Calculations on NiFe7N2 (#139) with r2SCAN yield a formation enthalpy of -0.07 eV per atom.
With r2SCAN, we obtain for La2CoInSn (P4/mmm) an interband contribution to ε2 at 0.5 eV of 40, an interband contribution to ε2 at 0.75 eV of 37, an interband contribution to ε2 at 1 eV of 43, an interband contribution to ε2 at 1.25 eV of 35, an interband contribution to ε2 at 1.5 eV of 21 and an interband contribution to ε2 at 2 eV of 17.